DFT results

Q: What does MACE-MPA-0 (machine-learned potential) give for tetragonal Sc3Pd2Cu [P4/mmm, No. 123]?
A: The lowest ω_opt(Γ) (< 0 if imaginary) is 74.49 cm-1.

Q: What does SOGGA give for cubic ordered Rb0.5K0.5Cl [Fm-3m, No. 225]?
A: The lowest ω_opt(Γ) (< 0 if imaginary) is 95.71 cm-1, the one-third of the trace of the high-frequency dielectric tensor is 2.733, the isotropically averaged refractive index n(λ → ∞) is 1.653 and the n_e − n_o is 0.000.

Task: estimate the PET-OMat-S+D3(BJ) (machine-learned potential) result for Sc2S2Se [Immm].
Answer: lowest ω_opt(Γ) (< 0 if imaginary) 63.61 cm-1, directionally averaged lattice thermal conductivity κ_L at 300 K 8.884 W m-1 K-1 and average κ_L at 300 K (isotopically pure) 9.004 W m-1 K-1

Q: What does r2SCAN+rVV10 give for tetragonal PbO (uniaxially strained by +0.8% along [100])?
A: The lowest ω_opt(Γ) (< 0 if imaginary) is 85.96 cm-1.

Task: estimate the r2SCAN+D3(BJ)-ATM result for K2GaInO4 [P2/m].
Answer: lowest ω_opt(Γ) (< 0 if imaginary) 111.9 cm-1, one-third of the trace of the high-frequency dielectric tensor 3.558 and isotropically averaged refractive index n(λ → ∞) 1.886

Task: estimate the r²SCAN result for trigonal AsNO [P3_2, No. 145].
Answer: lowest ω_opt(Γ) (< 0 if imaginary) 139.8 cm-1, one-third of the trace of the high-frequency dielectric tensor 4.134, isotropically averaged refractive index n(λ → ∞) 2.033 and n_e − n_o 0.062

Task: estimate the GGA-PBEsol result for tetragonal AlZr2Sn [I4/mmm, No. 139].
Answer: lowest ω_opt(Γ) (< 0 if imaginary) 125.9 cm-1

Q: What does r²SCAN give for trigonal PbSn2S3 [P-3m1, No. 164] (with the lattice vectors of PbSn2Se3)?
A: The lowest ω_opt(Γ) (< 0 if imaginary) is -112.8 cm-1.

Task: estimate the SevenNet-0 (machine-learned potential) result for tetragonal BaAuNiAs2 [I-4m2, No. 119] (remark: doubtful: it relaxed to a cell whose proportions differ from the given one's by over 8%).
Answer: lowest ω_opt(Γ) (< 0 if imaginary) -48.40 cm-1

Q: What does GGA-PBEsol give for alpha-GeTe [R3m, No. 160]?
A: The lowest ω_opt(Γ) (< 0 if imaginary) is 75.66 cm-1 and the c-axis phonon thermal conductivity κ_ph at T = 300 K is 3.555 W m-1 K-1.
Measurements on it find a thermal conductivity of 8 W/(m K) (rhombohedral, 300 K, total, p-type with high carrier concentration).

Task: estimate the GGA-PBEsol result for tetragonal Mg2HgN2 [I4/mmm, No. 139].
Answer: lowest ω_opt(Γ) (< 0 if imaginary) 118.8 cm-1

Q: What does SevenNet-l3i5 (machine-learned potential) give for rhombohedral InAl4N2P3 [R3m, No. 160]?
A: The lowest ω_opt(Γ) (< 0 if imaginary) is 51.78 cm-1.

Q: What does rVV10 give for monoclinic VOCl [C2/m, No. 12]?
A: The lowest ω_opt(Γ) (< 0 if imaginary) is 125.9 cm-1.

Q: What does HSE06+D3 give for rhombohedral ordered Hf0.25Zr0.75Br2 [R3m, No. 160] (with the lattice vectors of HfZr3Cl8)?
A: The lowest ω_opt(Γ) (< 0 if imaginary) is 113.2 cm-1.

Task: estimate the MACE-MPA-0 (machine-learned potential) result for rhombohedral W4Nb3 [R3m, No. 160].
Answer: lowest ω_opt(Γ) (< 0 if imaginary) 129.4 cm-1

Task: estimate the MACE-MPA-0 (machine-learned potential) result for monoclinic In2GaAlP3Sb [Cm, No. 8].
Answer: lowest ω_opt(Γ) (< 0 if imaginary) 57.60 cm-1

Task: estimate the GGA-PBEsol result for rhombohedral LaLuO3 [R-3, No. 148].
Answer: lowest ω_opt(Γ) (< 0 if imaginary) 110.4 cm-1, one-third of the trace of the high-frequency dielectric tensor 4.539, isotropically averaged refractive index n(λ → ∞) 2.130 and n_e − n_o -0.043

Task: estimate the PET-OMat-S (machine-learned potential) result for hexagonal UPtPb [P-62m, No. 189].
Answer: lowest ω_opt(Γ) (< 0 if imaginary) 29.37 cm-1

Q: What does r²SCAN give for rhombohedral WNbC2 [R3m, No. 160]?
A: The lowest ω_opt(Γ) (< 0 if imaginary) is 157.8 cm-1.

Q: What does r²SCAN give for monoclinic Ba2CaPbTe4 [P2/m, No. 10]?
A: The lowest ω_opt(Γ) (< 0 if imaginary) is 38.23 cm-1, the one-third of the trace of the high-frequency dielectric tensor is 7.066 and the isotropically averaged refractive index n(λ → ∞) is 2.658.

Q: What does GGA-PBEsol give for stannite Ag2ZnSnS4?
A: The lowest ω_opt(Γ) (< 0 if imaginary) is 44.37 cm-1.

Task: estimate the MACE-MPA-0 (machine-learned potential) result for In3AlSe6 [R3] (on the lattice of In3AlS6).
Answer: lowest ω_opt(Γ) (< 0 if imaginary) 40.00 cm-1

Q: What does GGA-PBEsol give for monoclinic Ta3VC2Si2 [Pm, No. 6]?
A: The lowest ω_opt(Γ) (< 0 if imaginary) is 115.9 cm-1, the λ_ep is 0.558 and the electron mean free path (EMFP) at 300 K is 4.620 nm.

Q: What does HSE06 give for CsO4Br [F-43m]?
A: The lowest ω_opt(Γ) (< 0 if imaginary) is -55.53 cm-1.

Task: estimate the r²SCAN result for PbRuTeO6 [P312] (at 10 GPa).
Answer: lowest ω_opt(Γ) (< 0 if imaginary) 88.11 cm-1

Q: What does PET-OMAD-S (machine-learned potential) give for monoclinic Ba2In3Sn [Cm, No. 8] (remark: doubtful: it relaxed to a cell whose proportions differ from the given one's by over 8%)?
A: The lowest ω_opt(Γ) (< 0 if imaginary) is 56.16 cm-1.

Task: estimate the LDA result for Ti2Ag [I4/mmm] (+1% uniaxial strain along [100]).
Answer: lowest ω_opt(Γ) (< 0 if imaginary) 133.6 cm-1

Q: What does r²SCAN give for karrooite (MgTi2O5)?
A: The lowest ω_opt(Γ) (< 0 if imaginary) is 120.5 cm-1, the directionally averaged lattice thermal conductivity κ_L at 300 K is 9.630 W m-1 K-1 and the average κ_L at 300 K (isotopically pure) is 9.670 W m-1 K-1.

Q: What does MACE-MPA-0 (machine-learned potential) give for tetragonal Cs2SrMgBi2 [P-4m2, No. 115]?
A: The lowest ω_opt(Γ) (< 0 if imaginary) is 40.39 cm-1.

Task: estimate the PET-OMAD-S (machine-learned potential) result for rhombohedral In2Al3As4Sb [R3m, No. 160].
Answer: lowest ω_opt(Γ) (< 0 if imaginary) 31.55 cm-1, directionally averaged lattice thermal conductivity κ_L at 300 K 12.76 W m-1 K-1, phonon thermal conductivity κ_ph in the plane normal to c at 300 K 15.38 W m-1 K-1 and average κ_L at 300 K (isotopically pure) 12.79 W m-1 K-1

Q: What does GGA-PBEsol give for β-BaZrF6 (-1.5% (001) biaxial strain)?
A: The lowest ω_opt(Γ) (< 0 if imaginary) is 28.25 cm-1.

Q: What does HISS give for Cd2Fe3Si [R-3m]?
A: The lowest ω_opt(Γ) (< 0 if imaginary) is 109.7 cm-1.